We ran DFT-LDA on tetragonal In2SSn in I-42d, No. 122 (+0.75% isotropic strain within the (001) plane) and found that its wavenumber of the lowest-lying optical phonon at the Brillouin zone centre (negative if imaginary) is 38.48 1/cm. When Ca2ICl3 in Cm is calculated with r2SCAN+rVV10, the wavenumber of the lowest-lying optical phonon at the Brillouin zone centre (negative if imaginary) is 21.46 1/cm. When orthorhombic Fe3Ga in Immm, No. 71 (uniaxial [010] strain of +1%) is calculated with DFT (PBEsol), the wavenumber of the lowest-lying optical phonon at the Brillouin zone centre (negative if imaginary) is 131.7 1/cm. When triclinic Cl6PdS2 in P-1, No. 2 (P = 1 GPa) is calculated with r2SCAN+D3(BJ) (remark: doubtful: it relaxed to a cell whose proportions differ from the given one's by over 8%), the wavenumber of the lowest-lying optical phonon at the Brillouin zone centre (negative if imaginary) is 59.30 1/cm. When monoclinic GeSSe in Cc, No. 9 is calculated with r2SCAN meta-GGA, the wavenumber of the lowest-lying optical phonon at the Brillouin zone centre (negative if imaginary) is 69.79 1/cm, the κ_l,avg (300 K) is 5.331 W/mK and the average κ_L at 300 K (isotopically pure) is 5.516 W/mK. We ran PET-OMAD-S (machine-learned potential) on tetragonal GaIn2Mg5 in I4/mmm, No. 139 and found that its wavenumber of the lowest-lying optical phonon at the Brillouin zone centre (negative if imaginary) is 67.02 1/cm. When rhombohedral HgMgS4Zn2 in R3m, No. 160 (+2.4% isotropic strain within the (0001) plane) is calculated with DFT (PBEsol), the wavenumber of the lowest-lying optical phonon at the Brillouin zone centre (negative if imaginary) is 31.49 1/cm. We ran HSE06 hybrid DFT on orthorhombic HfTaV in Imma, No. 74 and found that its wavenumber of the lowest-lying optical phonon at the Brillouin zone centre (negative if imaginary) is -115.8 1/cm.